Calculated properties

CaSr (P4/mmm, #123) by PBE -> unit cell volume 96.66 Å³, number of formula units Z 1
SiGe$_2$ (P3m1, #156) by PBEsol -> unit cell volume (12 atoms) 261.2 Å³
La6RhAg2C (P21/c) by r²SCAN -> unit cell volume (Z = 2) 584.6 Å³
GeSi$_3$O$_8$ (Immm, #71) by PBE -> unit cell volume 406.1 Å³, number of formula units Z 4
Al$_2$In$_2$As$_3$N (Amm2, #38) by r2SCAN+D3(BJ) -> unit cell volume 343.2 Å³, number of formula units Z 2
AlGa$_3$P$_3$N (Pmm2, #25) by OFR2 -> unit cell volume (Z = 1) 138.6 Å³
hcp Mn (P6$_3$/mmc, #194) by MACE-MPA-0 (machine-learned potential) -> unit cell volume (2 atoms) 21.99 Å³
rutile GeO$_2$ by LDA -> unit cell volume (Z = 2) 54.96 Å³, volume per atom 9.160 Å³
FeTaO4 (F222) by PBE -> unit cell volume (Z = 4) 302.3 Å³
ReLi$_5$O$_6$ (C2/m, #12) by r²SCAN -> unit cell volume 205.0 Å³, number of formula units Z 2
C17Fe5NiO16 (P-1) by r2SCAN+D3(BJ) (remark: doubtful: the cell isn't fully relaxed) -> unit cell volume 1119 Å³, number of formula units Z 2, volume per atom 14.35 Å³
L11 NiCu (R-3m) by r²SCAN -> unit cell volume (hexagonal axes, 6 atoms) 65.28 Å³
Ni$_5$Fe (C2/m, #12) by r²SCAN -> unit cell volume (12 atoms) 128.6 Å³
ZnPt$_4$Hf$_2$Mg (R$\bar{3}$m, #166) by PET-OMat-S (machine-learned potential) -> unit cell volume (hexagonal axes, 24 atoms) 406.7 Å³
NiCo2Si6 (Immm) by SevenNet-l3i5 (machine-learned potential) -> unit cell volume (18 atoms) 231.9 Å³, volume per atom 12.89 Å³
Au$_5$W (P2/m, #10) by r2SCAN+D3(BJ) (remark: doubtful: the cells may be in different spin or electronic states, so their differences needn't come from the stated change) -> unit cell volume (6 atoms) 101.6 Å³
Cu$_2$ScLuSi$_2$ (P$\bar{6}$m2, #187) by PBEsol -> unit cell volume (Z = 2) 194.0 Å³, volume per atom 16.17 Å³
monoclinic Cr$_3$Te$_4$ by r²SCAN -> unit cell volume (Z = 2) 350.8 Å³
BiPdCs$_2$P (Ama2, #40) by r²SCAN -> unit cell volume 745.8 Å³, number of atoms in the cell 20
W$_2$AgYO$_8$ (P$\bar{1}$, #2) by r²SCAN -> unit cell volume 154.3 Å³, number of atoms in the cell 12, volume per atom 12.86 Å³
Nb$_2$AsP (Imm2, #44) by PET-MAD-S 1.6 (machine-learned potential) -> unit cell volume (8 atoms) 134.1 Å³
Sn$_5$Co$_4$ (Fmmm, #69) by r²SCAN -> unit cell volume (Z = 8) 1256 Å³
TaNbS5 (I4mm) by SevenNet-l3i5 (machine-learned potential) (remark: doubtful: it relaxed to a cell whose proportions differ from the given one's by over 8%) -> unit cell volume 492.4 Å³, number of formula units Z 2
Cu$_2$BeSiS$_4$ (I$\bar{4}$2m, #121) by r²SCAN -> unit cell volume 265.5 Å³, number of atoms in the cell 16, volume per atom 16.60 Å³